Formula, Symmetry, System, Functional, Remark, Result
Cu3TaTe2S2, Cmm2, -, r²SCAN, -, E_above_hull 5 meV/atom; E_coh 4.28 eV per atom; density 6.09 g cm⁻³; heat of formation with spin-orbit effects included -0.519 eV per atom
tetragonal FeRu2Sc3, "P4/mmm, no. 123", -, HSE, -, D(E) averaged from about 0.4 eV below to about 0.4 eV above EF 0.352 states/eV per atom; near-EF spin polarization -6.19 %; largest single-site spin moment (m_max) 2.946 μB
monoclinic OsTlBr6, "C2/c, no. 15", -, r²SCAN+rVV10, -, E_above_hull 0.0 meV/atom; E_coh 2.91 eV per atom; density 5.97 g cm⁻³; heat of formation with spin-orbit effects included -0.414 eV per atom
orthorhombic GaCuSeTe, "I212121, no. 24", -, DFT-LDA, -, V/N 23.4 Å³ per atom
rhombohedral InPt3Mg3, "R-3m, no. 166", -, r²SCAN, -, color coordinate L* 83; a* value -1; CIE 1976 b* coordinate 9; metric chroma C*ab 9
monoclinic Pa2MnCdO8, "C2, no. 5", -, HSE, -, computed electronic band gap 3.03 eV
monoclinic Pt4Mn6NiMg4Sr5O30, "C2/m, no. 12", -, r²SCAN, -, computed electronic band gap 1.65 eV
orthorhombic AlZn5Y2, "Cmcm, no. 63", -, r²SCAN, -, mean Bader effective charge QB of Y 1.63 e; mean Bader effective charge QB of Zn -0.66 e; mean Bader effective charge QB of Al 0.02 e
monoclinic Al2Ge2O7, "P21/m, no. 11", "antimony-on-germanium substitution (Sb_{Ge}) (site 1 of 2), on 1 of 8 sublattice sites", mTASK, -, net magnetic moment of the simulation cell (spin only) 1 μB; largest single-site spin moment (m_max) 0.303 μB
CaFeSi2O6, C2/c, -, GGA-PBEsol, -, magnetization M 0.40 Bohr magnetons per atom
orthorhombic SnCu2LaN, "Cmcm, no. 63", -, r²SCAN, -, elastic constant C44 59.5 GPa; elastic constant C55 59.3 GPa; elastic constant C66 44.6 GPa
rhombohedral Nb3ZrO6, "R-3, no. 148", -, r²SCAN, -, average Bader volume per Zr atom 10.5 Å^3; average Bader volume per Nb atom 12.3 Å^3; average Bader volume per O atom 14.7 Å^3
orthorhombic Sn2AlSc2, "Immm, no. 71", -, r²SCAN, -, color coordinate L* 76; a* value 2; CIE 1976 b* coordinate 3; metric chroma C*ab 3
tetragonal Sc4MgS5, "I4/m, no. 87", -, r²SCAN, -, absorptive part of the interband relative permittivity at 3 eV 0.59; absorptive part of the interband relative permittivity at 5 eV 5.9
Ba3Sc2MoO9, P-3m1, -, r²SCAN, -, averaged Ba self-IFC 102 N/m; averaged Sc self-IFC 259 N/m; averaged Mo self-IFC 527 N/m; averaged O self-IFC 167 N/m
orthorhombic HfInAgS4, "Imma, no. 74", -, r²SCAN, -, Vzz(Hf) -3.82 ×10²¹ V/m²; asymmetry parameter of the electric field gradient at Hf 0.88; magnitude of CQ(Hf) 312 MHz; Hf NQR frequency ν_NQR (highest line) 61.2 MHz
monoclinic PuBi2Cs3Te6, "C2/m, no. 12", -, r²SCAN+rVV10 shifted to the HSE06 gap, -, computed offset of the absorption onset above the band gap 0.25 eV; absorption threshold for vertical transitions at α = 10 μm⁻¹ 3.18 eV; direct absorption coefficient at 589 nm 0.00 per μm; photovoltaic efficiency limit of a 0.5 μm film from direct optical transitions 9.0 %
Sr3BiI3, Pm-3m, "neutral I vacancy, I-rich", r²SCAN+rVV10, -, formation energy 3.81 eV
Cs4La3ErS8, R-3m, -, r²SCAN+rVV10, -, energy offset between the first and second valence bands 0.00 eV
monoclinic C6H22Cl7N4Rh, "C2/c, no. 15", -, r²SCAN+rVV10 shifted to the HSE06 gap, -, absorption threshold for vertical transitions at α = 1 μm⁻¹ 3.89 eV; computed offset of the absorption onset above the band gap 0.27 eV; absorption threshold for vertical transitions at α = 10 μm⁻¹ 4.89 eV; direct absorption coefficient at 589 nm 0.00 per μm; photovoltaic efficiency limit of a 0.5 μm film from direct optical transitions 0.2 %
orthorhombic RuNbP, "Pnma, no. 62", -, r²SCAN+SOC, "The undoped crystal's own electrons and holes change the coefficient by 10 μV/K or more up to 10²¹ per cm³ at 300 K, up to 10²¹ at 600 K and up to 10²¹ at 900 K, and the second set's often at heavier doping and lower temperature too. Those values, of which some even have their sign reversed, hang on the overlap, and on giving electrons and holes the same relaxation time. r2SCAN can close a real gap. HSE06 gives these bands no gap", thermoelectric power of the undoped crystal parallel to the c axis at 300 K 16 μV K⁻¹; thermoelectric power of the undoped crystal parallel to the c axis at 600 K 23 μV K⁻¹; thermoelectric power of the undoped crystal parallel to the c axis at 900 K 25 μV K⁻¹
A-type Dy2O3, -, "nitrogen-on-oxygen substitution (N_{O}), 1a position with (x, y, z) = (0, 0, 0)", HSE, 4f levels left out, (-/0) level relative to the valence band maximum 2.06 eV; (-/0) level's depth below the conduction band minimum 3.69 eV
cubic W3Zr2Si, "P4332, no. 212", (331) face, r²SCAN, -, γ_surf 2.63 J/m²
monoclinic AuCuCa3, "C2/m, no. 12", -, r²SCAN, -, maximum ρλ over the transport axes 26.7 ×10⁻¹⁶ Ω m²
L12 GaFe3, -, -, GGA-PBEsol, -, magnetization M 1.71 Bohr magnetons per atom
cubic Bi3SrBa4O12, "Im-3m, no. 229", -, r²SCAN, -, V/N 16.6 Å³ per atom
elpasolite ScNaCs2F6, -, "fluorine vacancy (V_{F}), at the allowed chemical potentials that minimize its formation energy", r²SCAN with HSE06 band edges, -, formation energy at the VBM for charge state +1 -5.97 eV; formation energy at the VBM for charge state 0 0.83 eV; formation energy at the VBM for charge state -1 9.57 eV
tetragonal Sr2TeSe2, "I4/mmm, no. 139", at 3 GPa, r²SCAN, -, CBM effective mass 0.31 m0
tetragonal Zn5MoSc2, "I4mm, no. 107", -, r²SCAN+rVV10, -, D(E) averaged from about 0.2 eV below to about 0.2 eV above EF 0.668 states/eV per atom
PrPt4B, P6/mmm, -, r²SCAN, -, mean Bader effective charge QB of Pr 1.78 e; mean Bader effective charge QB of Pt -0.52 e; mean Bader effective charge QB of B 0.31 e
rhombohedral Ga4HgAs4S, "R3m, no. 160", -, HSE06+SOC, -, undoped electrical conductivity over relaxation time along the a axis at 600 K 0.00013 ×10¹⁸ per Ω m s; undoped electrical conductivity over relaxation time along the a axis at 900 K 0.0066 ×10¹⁸ per Ω m s; relaxation-time-normalized electrical conductivity of the undoped crystal parallel to the c axis at 600 K 0.00012 ×10¹⁸ per Ω m s; relaxation-time-normalized electrical conductivity of the undoped crystal parallel to the c axis at 900 K 0.0062 ×10¹⁸ per Ω m s
HfO2, -, "migration of the tantalum interstitial, monoclinic, q=+5", RPA+ on HSE06's orbitals, "r2SCAN's value in the smaller cell, where this and the later corrections are taken, differs from the larger cell's by 0.25 eV; this method missed its lab check", Em along [1 0 1] 2.55 eV